## Zn2CdMg2S5 (I-4m2)
strained cells' levels (r²SCAN, without spin-orbit coupling) results
CBM deformation potential E_def: 4.2 eV